Computed values

When Ba2Ti5O9 (Pmm2, No. 25) is calculated with r²SCAN+U, the enthalpy of formation is -3.1 eV per atom.
We ran HSE06 with spin–orbit coupling on BaAgAuGeSe4 (C2, No. 5) and found that its undoped Seebeck coefficient at 600 K is 90 μV K⁻¹ and its undoped Seebeck coefficient at 900 K is 65 μV K⁻¹.
When Au5Zn6Ga (Cmmm, No. 65) is calculated with DFT-r2SCAN, the CIELAB lightness is 90, the a* (CIELAB colour) is -1, the CIELAB b* (+ yellow, − blue) is 1 and the CIE 1976 a,b chroma is 1.
We ran DFT-HSE06 on Li2Cd2TeO6 (C2/m) and found that its calculated VBM–CBM gap is 3.4 eV.
When the 121Sb Mössbauer spectrum of Sr2CaAl2Sb4 (C2/m, No. 12) is calculated with r²SCAN+rVV10, the ⟨δ⟩ relative to InSb is 0.84 mm/s.
When ZrNbSb (Pnma, No. 62) is calculated with DFT-r2SCAN, the Nb quadrupolar coupling constant CQ (absolute value) is 48.7 MHz, the frequency of the uppermost Nb NQR line is 7.91 MHz, the Vzz(Sb) is 4.49 ×10²¹ V/m², the Sb-site field-gradient asymmetry parameter is 0.32, the Sb quadrupolar coupling constant CQ (absolute value) is 59.0 MHz and the frequency of the uppermost Sb NQR line is 17.3 MHz.
We ran DFT-r2SCAN on CaPd2Sb2 (P4/nmm) and found that its elastic constant C11 is 100 GPa, its elastic constant C12 is 70.2 GPa, its elastic constant C13 is 80.9 GPa, its elastic constant C33 is 124 GPa, its elastic constant C44 is 8.2 GPa and its elastic constant C66 is 19.3 GPa.
When TiPt2Al (P4/mmm, No. 123) (biaxial ε∥ = -3%, (001) plane) is calculated with PET-MAD-S 1.6 (machine-learned potential) (remark: without LO-TO splitting), the top zone-centre optical mode is 349 cm^-1.
When HfFeZn2 (Cmcm) is calculated with DFT-r2SCAN, the mean Bader charge on hafnium atoms is 1.48 e, the mean Bader charge on iron atoms is -0.50 e and the mean Bader charge on zinc atoms is -0.49 e.
When La3GaO6 (Cmc2_1, No. 36) is calculated with DFT-HSE06, the high-frequency dielectric constant is 3.78, the index of refraction is 1.94, the birefringence Δn is 0.022, the reflectivity below the band gap is 0.103 and the electronic dipole polarizability is 18.1 Å³ per formula unit.
When electrons in AuTeI (P2_1/c, No. 14) is calculated with HSE06 with spin–orbit coupling, the (PF/τ)_max (300 K) is 23 ×10¹⁰ W/(m K² s), the (PF/τ)_max (600 K) is 35 ×10¹⁰ W/(m K² s) and the (PF/τ)_max (900 K) is 38 ×10¹⁰ W/(m K² s).
We ran DFT-HSE06 on monoclinic Li2SnO3 (C2/c) and found that its calculated minimum direct band gap is 5.23 eV and its calculated band gap with SOC is 5.10 eV.
We ran DFT-r2SCAN on YPtGe2 (Cmcm, No. 63) and found that its ħω_p is 4.39 eV, its √⟨v_F²⟩ is 7.03 ×10⁵ m/s, its ρλ is 19.1 ×10⁻¹⁶ Ω m², its plasma frequency along the direction where it is lowest is 3.11 eV, its Drude plasma energy (maximum over directions) is 5.23 eV and its ρ0λ along the best axis is 15.0 ×10⁻¹⁶ Ω m².
When Ca2ScCrO6 (P2_1/c, No. 14) is calculated with r²SCAN+U, the modulus of rigidity is 88.6 GPa, the modulus of elasticity in tension is 227 GPa, the Poisson's ratio (μ) is 0.28, the calculated density is 4.02 g/cm3, the inverse volume compressibility is 170 GPa and the universal anisotropy is 0.14.
When α-ZrSi (Pnma) is calculated with r²SCAN with the coupling to phonons, the electronic heat capacity coefficient calculated with r2SCAN, after any correction for spin-orbit interaction is 1.18 mJ/(mol K²).
We ran r²SCAN+rVV10 on CsLa2CuTeS3 (Cmcm, No. 63) and found that its mean Bader charge on cesium atoms is 0.80 e, its mean Bader charge on lanthanum atoms is 1.84 e, its mean Bader charge on copper atoms is 0.46 e, its mean Bader charge on tellurium atoms is -1.25 e and its mean Bader charge on sulfur atoms is -1.23 e.
We ran DFT-r2SCAN on MgPt9Ga2 (P4/mmm, No. 123) and found that its g(EF) is 0.72 per eV per atom.
When Ta2VFe (P4/mmm, No. 123) is calculated with PET-OMat-S (machine-learned potential), the arithmetic mean of the Voigt and Reuss shear moduli is 65.96 GPa, the E_Hill is 177.7 GPa, the elastic stiffness coefficient c11 is 269.7 GPa, the elastic stiffness coefficient c12 is 160.0 GPa, the elastic stiffness coefficient c13 is 145.7 GPa and the elastic stiffness coefficient c33 is 303.3 GPa.
When Na2In3Ge (Cm) is calculated with DFT-r2SCAN, the g(EF) is 0.26 per eV per atom.
When Cs2MnSnO4 (I-4, No. 82) is calculated with r²SCAN+U shifted to the HSE06 gap, the static index of refraction (electronic only) is 1.84, the high-frequency dielectric constant is 3.37, the refractive index n (λ = 589 nm) is 1.89, the static electronic birefringence is 0.028, the birefringence at a wavelength of 589 nm is 0.020 and the direct-transition absorption onset at α = 1 × 10⁴ cm⁻¹ is 2.78 eV.
When Ba2Sn2S5 (C2/m, No. 12) is calculated with r²SCAN+rVV10, the average volume per atom is 28 Å3/atom.
We ran DFT-r2SCAN on SrAu2Ge2 (I4/mmm, No. 139) and found that its root-mean-square displacement of Sr along one axis at 298 K is 0.103 Å, its root-mean-square displacement of Au along one axis at 298 K is 0.142 Å and its root-mean-square displacement of Ge along one axis at 298 K is 0.122 Å.
We ran DFT-r2SCAN on YbPdPb (P-62m) and found that its average volume per atom is 23 Å3/atom.
When Se substituting for Sb in Sr5Al2Sb6 (Pnma, No. 62) (8d site (0.17, 0.56, 0.17), growth conditions most favorable to the defect) is calculated with r²SCAN+rVV10 with HSE06 band edges (remark: further charges may be stable), the formation energy in the +1 charge state with the Fermi level at the valence band maximum is 0.51 eV and the formation energy in the -1 charge state with the Fermi level at the valence band maximum is 2.89 eV.
When Sc3Co2 (C2/m, No. 12) is calculated with DFT-r2SCAN, the modulus of rigidity is 29.1 GPa, the modulus of elasticity in tension is 76.8 GPa, the Poisson's ratio (μ) is 0.32, the calculated density is 4.64 g/cm3, the inverse volume compressibility is 70.7 GPa and the universal anisotropy is 0.29.
We ran DFT-r2SCAN on RuNiCo4 (C2/m) (on the lattice of RuIrCo4) and found that its magnetic moment per atom is 1.7 μ_B/atom.
We ran r²SCAN+rVV10 on Ga2TeSeS (Cc, No. 9) (T = 600 K) and found that its lattice thermal conductivity (kL) is 1.2 W/(m K), its isotopically pure lattice thermal conductivity is 1.2 W/(m K), its lattice thermal conductivity at a grain size of 100 nm is 0.87 W/(m K), its lattice heat diffusivity is 0.77 mm²/s, its volumetric heat capacity at constant volume is 1.54 MJ/(m³ K) and its heat-capacity-weighted anharmonic phonon linewidth as a percentage of frequency is 4.1.
We ran DFT-r2SCAN on Mg4IrZn2 (R-3m, No. 166) and found that its abs. cross section per particle volume (small sphere in water, 400–700 nm) is 16 μm²/μm³ and its abs. cross section per particle volume (small sphere in water, 700–1350 nm) is 4.6 μm²/μm³.
When B2 TiNi (Pm-3m) is calculated with DFT-r2SCAN, the enthalpy of formation is -0.3 eV per atom. In the lab, it shows a formation enthalpy of -67 kJ/mol (B2).
We ran PET-OMAD-S (machine-learned potential) on Cd4SSe2Te (C2/m, No. 12) and found that its arithmetic mean of the Voigt and Reuss shear moduli is 28.43 GPa, its E_Hill is 73.72 GPa, its Poisson's ratio νH in the Hill approximation is 0.296, its speed of sound (longitudinal, polycrystalline) is 3.759 km/s, its speed of sound (shear waves, polycrystal) is 2.022 km/s and its Debye temperature derived from elastic moduli is 236.7 K.
When VPtGa (Cmmm, No. 65) is calculated with DFT-r2SCAN, the V 3d PDOS at EF (states/eV/V atom) is 0.68, the Pt 5d PDOS at EF (states/eV/Pt atom) is 0.28, the Ga 4s PDOS at EF (states/eV/Ga atom) is 0.021 and the Ga 4p PDOS at EF (states/eV/Ga atom) is 0.19.
When the (011) facet of Pt4Si (Pbcm, No. 57) is calculated with DFT-r2SCAN, the vacuum work function is 5.3 eV.